Computed values

## In<sub>2</sub>GaN<sub>3</sub> in P3m1
RPBE results
unit cell volume (Z = 1): 90.21 Å³